Simulation summary

1. Mn5O6 in C2/m, No. 12: r2SCAN meta-GGA total magnetic moment 5.25 μB/formula unit
2. Nb2Gd2SrO9 in Cmc2_1, No. 36: PBE+U total magnetic moment 0.00 μB/formula unit
3. CoFe3Li4O8 in R-3m, No. 166: vdW-DF-C09 (remark: other calculations of this phase find no net moment) total magnetic moment 12.29 μB/formula unit
4. nickelphosphide (Ni3P): r2SCAN meta-GGA total magnetic moment 0.00 μB/formula unit
5. CdAs2O6 in P-31m, No. 162: DFT (PBE) total magnetic moment 0.00 μB/formula unit
6. Sc2TiCo5B2 in P4/mbm: r2SCAN meta-GGA total magnetic moment 0.24 μB/formula unit
7. V2WBa3O9 in P6_3/mmc, No. 194: r2SCAN meta-GGA total magnetic moment 0.00 μB/formula unit
8. IrScFeCuO5 in P3m1, No. 156: r2SCAN meta-GGA total magnetic moment 0.00 μB/formula unit
9. Li4B4C4H in Cm, No. 8: r2SCAN meta-GGA total magnetic moment 0.00 μB/formula unit
10. Fe2InO4 in Cm: r²SCAN+U total magnetic moment 0.00 μB/formula unit
11. Cs3MgCl5 in I4/mcm: r²SCAN+rVV10 total magnetic moment 0.00 μB/formula unit
12. ScSiH in Cmcm: r²SCAN+rVV10 total magnetic moment 0.00 μB/formula unit